[MVS] BaCoCuLuO5 (#99): electronic DOS in a window of about ±0.2 eV centered on the Fermi energy = 0.325 states/eV per atom, spin polarisation in the vicinity of the Fermi level = -55.25 %, largest atomic spin magnetic moment = 3.025 μ_B